First-principles data

Calculations on Ag5Li (Pmmm) with DFT-PBEsol yield a lowest optical phonon at the zone centre (negative if imaginary) of 40.05 cm⁻¹. With MACE-MPA-0 (machine-learned potential), we obtain for Zr3NbSi4 (Pm) a lowest optical phonon at the zone centre (negative if imaginary) of 124.6 cm⁻¹. With DFT-PBEsol, we obtain for Ga3Al2N4P (Cm) (-1% biaxial strain in the (010) plane) a lowest optical phonon at the zone centre (negative if imaginary) of 99.88 cm⁻¹. Calculations on NbPt2Ge3 (Pm) with PET-OMat-S (machine-learned potential) yield a lowest optical phonon at the zone centre (negative if imaginary) of 73.20 cm⁻¹. With PET-MAD-S 1.6 (machine-learned potential), we obtain for BAl3P3Sb (Pmm2) a lowest optical phonon at the zone centre (negative if imaginary) of 70.91 cm⁻¹. With DFT-PBEsol, we obtain for VTiCN (R3m) (at a pressure of 7.5 GPa) a lowest optical phonon at the zone centre (negative if imaginary) of 211.8 cm⁻¹. Calculations on Y2In2Se5S (Cm) with rVV10 yield a lowest optical phonon at the zone centre (negative if imaginary) of 29.63 cm⁻¹. Calculations on TiVRu2Si4 (P4/mmm) with PET-OMat-S (machine-learned potential) yield a lowest optical phonon at the zone centre (negative if imaginary) of 56.47 cm⁻¹. With PET-MAD-S 1.6 (machine-learned potential), we obtain for ScRhPtAu (Pmmm) a lowest optical phonon at the zone centre (negative if imaginary) of 106.9 cm⁻¹. With DFT-PBEsol, we obtain for cubic indium digermanate a lowest optical phonon at the zone centre (negative if imaginary) of 53.27 cm⁻¹. Calculations on L12 uranium trialuminide with SevenNet-0 (machine-learned potential) (remark: not the ground state) yield a lowest optical phonon at the zone centre (negative if imaginary) of 126.0 cm⁻¹. Calculations on KSr2AsO (P4/mmm) with DFT-r2SCAN yield a lowest optical phonon at the zone centre (negative if imaginary) of 24.16 cm⁻¹. With PET-MAD-S 1.6 (machine-learned potential), we obtain for Na4BaSb2 (R-3m) a lowest optical phonon at the zone centre (negative if imaginary) of 59.58 cm⁻¹. With DFT-PBEsol, we obtain for TiPd7 (Fm-3m) ((001)-plane biaxial strain: +1.5%) a lowest optical phonon at the zone centre (negative if imaginary) of 33.20 cm⁻¹. Calculations on Co2FeNi3 (P4/mmm) with DFT-PBEsol yield a lowest optical phonon at the zone centre (negative if imaginary) of 113.8 cm⁻¹. With DFT-PBEsol, we obtain for GaGePb (R-3m) a lowest optical phonon at the zone centre (negative if imaginary) of 21.99 cm⁻¹. With DFT-PBEsol, we obtain for Ti3WRu2 (P4/mmm) a lowest optical phonon at the zone centre (negative if imaginary) of 101.4 cm⁻¹, a resistivity from phonons at 300 K (in the basal plane) of 8.993 μΩ cm, a resistivity from phonons at 300 K (along c) of 12.51 μΩ cm, an electron-phonon coupling constant λ of 0.327 and an electrons' mean free path at 300 K of 10.69 nm. Calculations on Ti2TaBi (P4/mmm) with DFT-PBEsol yield a lowest optical phonon at the zone centre (negative if imaginary) of 102.1 cm⁻¹. With DFT-PBEsol, we obtain for LiScO2 (I-42d) a lowest optical phonon at the zone centre (negative if imaginary) of 206.1 cm⁻¹, a mean electronic relative permittivity of 3.600, a long-wavelength refractive index (mean over directions) of 1.897 and a birefringence (extraordinary less ordinary index) of 0.091. Calculations on L12 Ni3Fe (Pm-3m) with DFT-HSE06 yield a lowest optical phonon at the zone centre (negative if imaginary) of 212.3 cm⁻¹. Calculations on PdIn (Pm-3m) ((111) plane strained biaxially by +2%, remaining dimensions unchanged) with DFT-HSE06 yield a lowest optical phonon at the zone centre (negative if imaginary) of 116.3 cm⁻¹. With DFT-HSE06, we obtain for Cs2Cd2SSe2 (C2/m) ((100)-plane biaxial strain: -2%) a lowest optical phonon at the zone centre (negative if imaginary) of 31.20 cm⁻¹. With DFT-HSE06, we obtain for TiMnCoSn (F-43m) (-1.5% biaxial strain in the (001) plane) a lowest optical phonon at the zone centre (negative if imaginary) of 231.8 cm⁻¹. Calculations on TiAu2 (I4/mmm) ((100) plane strained biaxially by +2.4%, remaining dimensions unchanged) with MACE-MPA-0 (machine-learned potential) yield a lowest optical phonon at the zone centre (negative if imaginary) of 96.64 cm⁻¹.